formula & space group & system & method & calculated minimum direct band gap [eV] \\
\hline
Sn2Ge2SeSTe2 & No. 6 & external pressure of 2 GPa & HSE06 & 0.403 \\